Ba3SiO5 (I4/mcm), Si vacancy / r²SCAN with HSE06 band edges (remark: further charges may be stable) / ZPL position for electron capture by a center of charge -3 3.05 eV / Franck-Condon shift dFC for capture of an electron by a center of charge -3 0.93 eV / mean phonon energy of the q → q − 1 electron-capture transition with q = -3 40 meV / lower-bound estimate of the Huang–Rhys parameter S for electron trapping in charge state -3 23.2 / classical electron capture barrier for charge state -3 1.21 eV / luminescence band maximum for radiative capture of an electron by the defect with charge -3 2.12 eV
La7Hf (Fm-3m) / r²SCAN / magnetic moment per atom 0.00 Bohr magnetons per atom
AlS3Sr2 (P2) / r²SCAN / E_f -1.92 eV per atom
LiLuO2 (I41/amd), (110) in-plane biaxial strain of -0.75% / HSE06 / mean atomic volume 12.0 Å3/atom
AlCuPd4 (Cmmm) / r²SCAN / Re εr at 633 nm wavelength -9.1 / ε2 at 633 nm 16
Nb2Te6Zr (C2/m) / r²SCAN+rVV10 / electronic density of states near the Fermi level (within about 0.2 eV) 0.505 states/eV per atom
GeMoPt (P21/m) / PBEsol / lowest ω_opt(Γ) (< 0 if imaginary) 66.33 1/cm
C8H11N5O3 (P-1) / r²SCAN+rVV10 / me* (DOS) 3.2 m0 / conduction-band effective DOS at 300 K 1.4e+20 cm^-3 / ΔE to next CB 0.30 eV / hole eff. mass 8.5 m0 / mh* (DOS) 8.8 m0 / 300 K effective density of valence-band states NV 6.6e+20 cm^-3
Ca2O6PtY (P21/c) / r²SCAN / magnetic moment per atom 0.10 Bohr magnetons per atom
Ta in contact with InAs(110) / r²SCAN with HSE06 band edges (remark: this method failed a lab check: a barrier's change between two contacts on one III–V crystal; this method failed a lab check: a barrier's change between two nitrides or other such compounds on Si or Ge) / Schottky barrier height for electrons -0.235 eV / Schottky barrier height for holes 0.484 eV
Ti3P-type SiTa3, 600 K / r²SCAN (remark: metallic, and in good metals electrons carry most of the heat; by PBEsol, their part is 5.5 W/(m K) at 300 K; the lattice part leaves out scattering by electrons, so may be too high) / κL 5.5 W m-1 K-1 / isotopically pure lattice thermal conductivity 5.5 W m-1 K-1 / lattice contribution to the thermal conductivity with 100 nm grains 3.8 W m-1 K-1 / phonon thermal diffusivity Dph 2.3 mm²/s / CV/V 2.41 MJ/(m³ K) / heat-capacity-weighted anharmonic phonon linewidth as a percentage of frequency 0.46
Mn5PdS8 (F-43m) / r²SCAN / mean atoms-in-molecules (AIM) basin volume for Mn 10.5 Å^3 / mean atoms-in-molecules (AIM) basin volume for Pd 20.2 Å^3 / mean atoms-in-molecules (AIM) basin volume for S 22.8 Å^3
CuO9Sb2Sr3 (C2/m) / r²SCAN / ΔE to next VB (same spin) 0.52 eV
Y3Zn2In9 (Immm) / r²SCAN / calculated Eg 0.00 eV
Ca3P14 (P21/c) / r²SCAN / magnetic moment per atom 0.00 Bohr magnetons per atom
FeO5ScTi (P21/c) / r²SCAN+U / ρ 4.33 g/cc
AlMn5V4 (P4/mmm) / r²SCAN / λ_dip (reflectance) 470 nm / reflectance at the local minimum of the reflection spectrum 46 %
MgSe2Zn (R3m) / r²SCAN+rVV10 / energy above the convex hull 32 meV per atom / crystal binding energy relative to isolated atoms 3.34 eV per atom / ρ 4.25 g/cc
C3N2NbRu4 (R-3m) / r²SCAN / E_f 0.37 eV per atom
cubic CoSi(111) covered by 413 MAX phase AlTi4N3(0001) / r²SCAN+rVV10 / interfacial work of separation 5.04 J/m2 / shortest nearest-neighbour distance across the interface 2.25 Å / interfacial contact potential -0.03 eV
CaMn2C2 (Fddd) / r²SCAN / plasma energy 2.14 eV / r.m.s. Fermi speed 2.07 ×10⁵ m/s / ρ0λ product 23.7 ×10⁻¹⁶ Ω m² / minimum plasma frequency 2.07 eV / highest plasma frequency ωp in any direction 2.26 eV / product of resistivity and electron mean free path along the most favourable axis 20.0 ×10⁻¹⁶ Ω m²
CoNi4PdPt2Si4 (Amm2) / HSE06 / electronic density of states near the Fermi level (within about 0.4 eV) 0.199 states/eV per atom
Cd4SeTe3 (R3m), point defect In_Cd, Wyckoff site 3a, x = 0, y = 0, z = 0.74 / r²SCAN+rVV10 with HSE06 band edges / (+/0) donor level above the valence band 1.18 eV / (+/0) donor level below the conduction band 0.01 eV
IrNiPtRh (P4mm) / r²SCAN / C11 499 GPa / C12 149 GPa / C13 198 GPa / C33 363 GPa / C44 167 GPa / C66 121 GPa